First-principles data

Task: estimate the r2SCAN+rVV10 result for rhombohedral NaSn₃SbTe₅ (space group R3m, No. 160).
Answer: E above hull 2 meV per atom, E_coh per atom 3.07 eV atom⁻¹, mass density 5.95 g cm⁻³ and E_form (SOC) -0.370 eV atom⁻¹

Q: What does r2SCAN with HSE06 band edges give for the lithium interstitial (Liᵢ) in orthorhombic MoO₃ (space group Pna2₁, No. 33) (optimal growth conditions for forming the defect)?
A: The ΔEf(q = +1) with the Fermi energy at the VBM is -2.06 eV and the ΔEf(q = 0) with the Fermi energy at the VBM is 1.00 eV.

Task: estimate the r2SCAN+rVV10 result for rhombohedral Rb₆SnBr₈ (space group R-3, No. 148).
Answer: valence-band hole effective mass within the ab plane 11 mₑ and mh* along c 20 mₑ

Q: What does r2SCAN meta-GGA give for cubic Sc₆Mg₂C (space group Fm-3m, No. 225)?
A: The number of electrons outside the atoms per formula unit is 0.72.